r2SCAN+U gives CsPuF5 (C2/c) an average Cs Bader charge of 0.95 e, an average Pu Bader charge of 2.74 e and an average F Bader charge of -0.74 e.

r2SCAN+rVV10 gives monoclinic AmRbCl6 (C2/m) an Am–Cl nearest-neighbor distance of 2.52 angstrom and a Rb–Cl nearest-neighbor distance of 3.53 angstrom.

r2SCAN predicts that trigonal Sn2AuCu (P-3m1) has a Cu–Au nearest-neighbor distance of 2.64 angstrom and a Cu–Sn nearest-neighbor distance of 2.73 angstrom.

r2SCAN gives tetragonal CuRuY2 (P4/mmm) a reflectance trough wavelength of 390 nm and a R at the reflectance dip of 34 %.